First-principles data

At the SevenNet-l3i5 (machine-learned potential) level, chalcopyrite silver aluminum sulfide in No. 122 shows a unit cell volume of 347.5 Å³ and a number of formula units Z of 4.
At the r2SCAN level, La<sub>2</sub>ZrO<sub>5</sub> in No. 62 shows a unit cell volume (Z = 4) of 501.4 Å³.
According to LDA, CdI2-type magnesium iodide in No. 164 has a unit cell volume of 96.22 Å³ and a number of formula units Z of 1.
According to SevenNet-0 (machine-learned potential), LiMg<sub>2</sub>GaS<sub>4</sub> in No. 121 has a unit cell volume of 349.4 Å³ and a number of atoms in the cell of 16.
According to r2SCAN, ZrNbCAs in No. 164 has a unit cell volume of 122.6 Å³ and a number of formula units Z of 2.
At the r2SCAN+D4 level, AgCu2Al4 in Fmm2 shows a unit cell volume of 404.7 Å³ and a number of formula units Z of 4.
At the PET-OMat-S (machine-learned potential) level, In<sub>2</sub>Au<sub>3</sub>Sb<sub>5</sub> in No. 160 shows a unit cell volume (hexagonal axes) of 968.0 Å³ and a number of atoms in the cell of 30.
According to r2SCAN, La<sub>2</sub>V<sub>3</sub>Si<sub>4</sub> in No. 14 has a unit cell volume of 331.2 Å³ and a number of atoms in the cell of 18.
According to PET-OMat-S (machine-learned potential), Ce<sub>3</sub>ZrO<sub>8</sub> in No. 15 has a unit cell volume of 638.2 Å³, a number of atoms in the cell of 48 and a volume per atom of 13.29 Å³.
According to PBEsol, LuNbC<sub>2</sub> in No. 166 has a unit cell volume (hexagonal axes) of 147.5 Å³, a number of formula units Z of 3 and a volume per atom of 12.29 Å³.
According to SG4, In<sub>2</sub>SnSTe<sub>2</sub> in No. 156 has a unit cell volume (Z = 1) of 161.0 Å³.
According to r2SCAN, Th<sub>2</sub>ZnAs<sub>2</sub>O<sub>2</sub> in No. 115 has a unit cell volume of 134.3 Å³ and a number of atoms in the cell of 7.
According to PBEsol, B20 RuGe in P213 has a unit cell volume of 112.6 Å³ and a number of atoms in the cell of 8.
According to optB88-vdW, YSc<sub>2</sub>InN<sub>4</sub> in No. 119 has a unit cell volume (16 atoms) of 204.5 Å³.
At the r2SCAN level, MgCu<sub>2</sub>Ag in No. 143 shows a unit cell volume of 1072 Å³ and a number of atoms in the cell of 72.
According to r2SCAN, RhIrPt in No. 62 has a unit cell volume (Z = 4) of 172.7 Å³ and a volume per atom of 14.39 Å³.
According to MACE-MPA-0 (machine-learned potential), Rh3Se8 in R-3 has a unit cell volume (hexagonal axes) of 670.3 Å³ and a number of formula units Z of 3.
At the MACE-MPA-0 (machine-learned potential) level, NbCrN in P4/nmm shows a unit cell volume (Z = 2) of 67.97 Å³.
According to LDA, LiS<sub>8</sub> in No. 2 has a unit cell volume of 172.6 Å³, a number of atoms in the cell of 9 and a volume per atom of 19.18 Å³.
According to MEAM (force field), Fe<sub>4</sub>Co in No. 87 has a unit cell volume (Z = 2) of 116.6 Å³.
According to r2SCAN, YSc<sub>5</sub>Rh<sub>4</sub> in No. 123 has a unit cell volume of 190.1 Å³ and a number of formula units Z of 1.
At the r2SCAN level, TaPt<sub>3</sub>Al<sub>2</sub> in No. 123 shows a unit cell volume (6 atoms) of 89.58 Å³.
At the PBE level, Cu<sub>6</sub>In<sub>3</sub>ScGa<sub>2</sub>O<sub>12</sub> in No. 162 shows a unit cell volume of 318.8 Å³ and a number of formula units Z of 1.
According to r2SCAN, ScTlGeI6 in P312 has a unit cell volume (Z = 1) of 378.0 Å³ and a volume per atom of 42.00 Å³.
At the PBE+D3(BJ) level, ZnGeAs2 in R3m shows a unit cell volume (hexagonal axes, 12 atoms) of 275.9 Å³.
According to PBEsol, Hf3MnPd12 in P4/mmm has a unit cell volume (Z = 1) of 243.5 Å³.
At the PBEsol level, CaCePd2As2 in P-3m1 shows a unit cell volume of 121.3 Å³ and a number of atoms in the cell of 6.
At the HSE06 level, AuSnAs in P3m1 shows a unit cell volume (3 atoms) of 65.06 Å³.
At the Stillinger-Weber (force field) level, Cd<sub>8</sub>Se<sub>3</sub>STe<sub>4</sub> in No. 156 shows a unit cell volume of 485.3 Å³ and a number of atoms in the cell of 16.
According to MACE-MPA-0 (machine-learned potential), CaZn<sub>5</sub> in No. 191 has a unit cell volume (Z = 1) of 106.1 Å³.
At the PBEsol level, ZrMo<sub>3</sub>N<sub>6</sub> in No. 193 shows a unit cell volume (40 atoms) of 409.6 Å³ and a volume per atom of 10.24 Å³.
At the r2SCAN level, GaAl<sub>2</sub>As<sub>3</sub> in No. 156 shows a unit cell volume (Z = 1) of 137.0 Å³.